MgZn4Se4Te [Imm2]
functional: r2SCAN
average electron effective mass: 0.14 m_e

CuCdF$_4$ [I4/mcm, tetragonal]
functional: r2SCAN+U
energy above the convex hull: 0.0 meV per atom
mass density: 5.73 g/cm^3

Li$_5$NBr$_2$ [Immm, orthorhombic], under 4 GPa pressure
functional: r2SCAN
frequency of the lowest Γ-point optical mode (negative values denote imaginary frequencies): 95.51 cm^-1
⟨ε$_∞$⟩: 3.610
directionally averaged long-wavelength refractive index: 1.900

C$_4$H$_6$N$_4$ [C2/c, monoclinic]
functional: r2SCAN+rVV10
nearest-neighbour bond length d(H–N): 1.02 Å
nearest-neighbour bond length d(C–H): 1.08 Å
nearest-neighbour bond length d(C–N): 1.33 Å

BaAgIn$_3$ [Cmcm, orthorhombic]
functional: r2SCAN
wavelength at the reflectance minimum: 550 nm
reflectance at the dip minimum: 52 %

In$_{0.6875}$Ga$_{0.3125}$As$_{0.5625}$P$_{0.4375}$/In$_{0.3125}$Al$_{0.25}$Ga$_{0.4375}$As, strained to InP (001)
functional: HSE06 + spin-orbit coupling
electron barrier from In$_{0.6875}$Ga$_{0.3125}$As$_{0.5625}$P$_{0.4375}$ into In$_{0.3125}$Al$_{0.25}$Ga$_{0.4375}$As: 0.212 eV
hole barrier from In$_{0.6875}$Ga$_{0.3125}$As$_{0.5625}$P$_{0.4375}$ into In$_{0.3125}$Al$_{0.25}$Ga$_{0.4375}$As: -0.082 eV
calculated bandgap of In$_{0.6875}$Ga$_{0.3125}$As$_{0.5625}$P$_{0.4375}$: 0.884 eV
calculated bandgap of In$_{0.3125}$Al$_{0.25}$Ga$_{0.4375}$As: 1.014 eV

Ho$_2$SiO$_4$Se [Pbcm, orthorhombic], evaluated at temperature T = 600 K
functional: r2SCAN
frequency at which the normalised accumulated lattice thermal conductivity reaches 50%: 55 cm^-1
frequency at which the normalised accumulated lattice thermal conductivity reaches 90%: 334 cm^-1

C4H5N5O4 [Pc]
functional: HSE06
calculated energy gap: 2.45 eV

Nb$_4$Rh$_3$Pt$_2$ [C2/m, monoclinic]
functional: r2SCAN
G-modulus: 93.2 GPa
Young's modulus of elasticity: 248 GPa
Poisson's ratio: 0.33
mass density: 12.6 g/cm^3
bulk modulus of elasticity: 240 GPa
universal anisotropy: 1.1

Ga$_2$SbS$_4$ [P4/nnc, tetragonal]
functional: r2SCAN
zz component of the Sb electric-field-gradient tensor in its principal axis system: -39.9 ×10²¹ V/m²
Sb quadrupolar asymmetry parameter η$_Q$: 0.00
magnitude of e²qQ/h at the Sb site: 523 MHz
max. NQR freq. (Sb): 157 MHz
zz component of the S electric-field-gradient tensor in its principal axis system: -6.39 ×10²¹ V/m²
S quadrupolar asymmetry parameter η$_Q$: 0.31

AgVO$_3$·H$_2$O [Pnma, orthorhombic], H$_{\mathrm{i}}$ defect, growth conditions most conducive to defect formation
functional: r2SCAN+rVV10 with HSE06 band edges
defect formation energy ΔH$_D$,q (q = +1, E$_F$ = E$_V$): -1.41 eV
defect formation energy ΔH$_D$,q (q = 0, E$_F$ = E$_V$): 0.70 eV
defect formation energy ΔH$_D$,q (q = -1, E$_F$ = E$_V$): 4.77 eV

TlAc(PO4)2 [R-3]
functional: r2SCAN
nearest-neighbour bond length d(P–O): 1.54 Å
nearest-neighbour bond length d(Tl–O): 2.25 Å
nearest-neighbour bond length d(Ac–O): 2.80 Å